DFT results

According to r2SCAN meta-GGA, the (111) surface of ThRu2 (space group Fd-3m) (ending in half a plane of Th over 3 Ru) has a work function Φ of 2.9 eV.